First-principles data

Ni$_{5}$PdB$_{2}$ (space group No. 71) by r2SCAN => unit cell volume (16 atoms) 162.2 Å³
IrCo$_{3}$ (space group No. 44) by PET-OMat-S (machine-learned potential) => cell volume V (Z = 2) 95.41 Å³, volume per atom 11.93 Å³
LaGaSc$_{2}$O$_{6}$ (space group No. 146) by PBE => cell volume (hexagonal axes) 369.9 Å³, number of atoms in the cell 30, volume per atom 12.33 Å³
Ti$_{4}$MoCo$_{3}$ (space group No. 123) by HSE12 => cell volume V (Z = 1) 108.0 Å³
SnSSe (space group Imma) by r2SCAN => unit cell volume 610.4 Å³, number of formula units Z 8
CaNbNO2 (space group I4/mcm) by PET-OMat-S (machine-learned potential) => unit-cell volume 252.8 Å³, number of atoms in the cell 20
MoRh$_{2}$Co (space group No. 139) by r2SCAN => unit cell volume (8 atoms) 107.9 Å³
CrIr$_{3}$ (space group No. 63) by SevenNet-l3i5 (machine-learned potential) => unit cell volume (16 atoms) 221.1 Å³